DFT results

CdGeO3 (space group C2/c) by DD-RSH-CAM with spin-orbit coupling → theoretical difference between the lowest direct and fundamental band gaps (E_dir − Eg) in DD-RSH-CAM 0.19 eV
Mg3(PO4)2·8H2O (space group C2/m) by HSE06 → theoretical direct band gap 7.08 eV
BiAsO₄ (space group P2₁/c), hole trapped by its own lattice distortion by r2SCAN → trapping energy E_trap 0.53 eV, level energy relative to the VBM (E − E_VBM) 1.83 eV, distortion energy E_dist 1.30 eV
CrRu₂Ga₂ (space group I4/mmm) by r2SCAN → density 9.535 g cm⁻³, average nearest-neighbor distance 2.572 Å, lattice parameter along the a axis 3.094 Å, lattice constant c 14.32 Å, avg. distance from Ga to its 12 NNs 2.732 Å